Au3In2Bi intermetallic in No. 166 by r²SCAN => conventional cell volume (hexagonal axes) 425.7 Å³, number of formula units Z 3
InMgSbTe in No. 31 by r2SCAN+rVV10 => unit cell volume 273.3 Å³, number of formula units Z 2
Hf4Co3Ru intermetallic in No. 139 by r²SCAN => cell volume V (Z = 2) 259.2 Å³, volume per atom 16.20 Å³
LiCN in Pnma by r2SCAN+rVV10 => unit cell volume (12 atoms) 186.2 Å³
spinel Cr2HgS4 by PBEsol => unit cell volume (56 atoms) 1051 Å³
TaFe3 in Fm-3m by PBEsol => unit cell volume (Z = 4) 196.8 Å³
HfTaP (hafnium tantalum phosphide) in No. 62 by r²SCAN => unit-cell volume 199.3 Å³, number of formula units Z 4
MgNi3In2 intermetallic in No. 191 by r²SCAN => conventional cell volume 100.0 Å³, number of atoms in the cell 6
WSTe in F-43m by PET-OMAD-S (machine-learned potential) => conventional cell volume 1046 Å³, number of atoms in the cell 48, volume per atom 21.80 Å³
Hf2W3Os intermetallic in No. 166 by r²SCAN => unit cell volume (hexagonal axes, Z = 3) 319.5 Å³
TaWS3Te in P3m1 by rVV10 => cell volume 126.2 Å³, number of formula units Z 1
PdZrF6 (palladium zirconium fluoride) in No. 148 by r²SCAN => volume of the conventional unit cell (hexagonal axes, Z = 3) 431.1 Å³
Sr2Cr2Ti4O13 in C2/m by PBE+U => unit cell volume 529.2 Å³, number of atoms in the cell 42, volume per atom 12.60 Å³
Ge3Si2C in P3m1 by PBEsol => unit-cell volume 108.5 Å³, number of formula units Z 1
Ba2Sc2MnO6 (barium scandium manganese oxide) in No. 139 by PBEsol => volume of the unit cell 320.6 Å³, number of atoms in the cell 22
Ru3Co2Ga5 intermetallic in No. 166 by PBE => cell volume (hexagonal axes, 30 atoms) 395.1 Å³